Computed values

formula; symmetry; method; result
PbCdSeTe; No. 156; r2SCAN+rVV10; unit-cell volume (8 atoms) 268.3 Å³
ScYAlN3; P3m1; GGA-PBEsol; cell volume (6 atoms) 84.74 Å³